{"formula": "BaSr₂Ge₃O₉", "sg": "P1̄", "case": "calculated at 300 K", "xc": "r²SCAN", "κ_L along a in a single 100 nm grain [W/m·K]": 1.2, "lattice thermal conductivity along the b axis within a single 100 nm grain [W/m·K]": 1.2, "c-axis lattice thermal conductivity of a single 100 nm grain [W/m·K]": 1.3}